Calculated properties

SrYKSe3 in Cmcm by DFT (PBEsol) (remark: doubtful: the cell may not be fully relaxed) -> unit cell volume (24 atoms) 1277 Å³
lithium tetrafluoroberyllate in R-3, No. 148 by AM05 -> unit cell volume (hexagonal axes, Z = 18) 1402 Å³
V5B2Si in I4/mcm, No. 140 by DFT (r2SCAN) -> unit cell volume 355.0 Å³, number of formula units Z 4
cristobalite-type germanium oxide in P41212, No. 92 by PET-MAD-S 1.6 (machine-learned potential) -> unit cell volume 176.4 Å³, number of atoms in the cell 12